LDA run on Pb5SnSe6 (space group #123) finished: unit cell volume (12 atoms) = 321.4 Å³, volume per atom = 26.78 Å³
PBEsol run on SnSi4CGe4 (space group #160) finished: unit cell volume (hexagonal axes) = 608.2 Å³, number of formula units Z = 3
LDA run on KCaScF6 (space group #174) finished: unit cell volume (9 atoms) = 102.9 Å³, volume per atom = 11.43 Å³
PBEsol run on Hf3Ti2O10 (space group #166) finished: unit cell volume (hexagonal axes) = 448.5 Å³, number of atoms in the cell = 45